First-principles data

r2SCAN+rVV10+SOC predicts that PbSn2ZnSe3S in Cm has a unit-cell volume (16 atoms) of 435.4 Å³ and a volume per atom of 27.21 Å³. DFT (r2SCAN) predicts that K2CuSc5Ta2W6O32 in P2 has a unit-cell volume (Z = 1) of 593.8 Å³. WC gives cubic OsGe in P213 a unit-cell volume of 117.2 Å³, a number of atoms in the cell of 8 and a volume per atom of 14.64 Å³. PET-OMat-S (machine-learned potential) predicts that cubic SnPd2Li in Fm-3m has a unit-cell volume of 256.0 Å³, a number of atoms in the cell of 16 and a volume per atom of 16.00 Å³. r2SCAN+U gives double perovskite WFeCa2O6 a unit-cell volume (20 atoms) of 236.0 Å³ and a volume per atom of 11.80 Å³. DFT (r2SCAN) gives tetragonal AlTiSc2O in P4/mmm a unit-cell volume (Z = 1) of 78.65 Å³ and a volume per atom of 15.73 Å³. DFT (PBEsol) gives orthorhombic NiRu3MoSi7 in Pmm2 a unit-cell volume of 175.9 Å³ and a number of formula units Z of 1. DFT (r2SCAN) predicts that cubic InIrTi6 in Pm-3 has a unit-cell volume (8 atoms) of 133.0 Å³. DFT (r2SCAN) predicts that trigonal GdRb3Sb2O6 in P-3m1 has a unit-cell volume of 246.1 Å³, a number of formula units Z of 1 and a volume per atom of 20.51 Å³. r2SCAN+rVV10 gives rhombohedral TcO3Cl in R3m a unit-cell volume (hexagonal axes, 15 atoms) of 297.8 Å³. PET-OMat-S (machine-learned potential) predicts that InGaBP3 in Cm has a unit-cell volume of 226.4 Å³ and a number of atoms in the cell of 12. PET-OMAD-S (machine-learned potential) gives A15 Cr3Ge a unit-cell volume of 92.80 Å³ and a number of atoms in the cell of 8.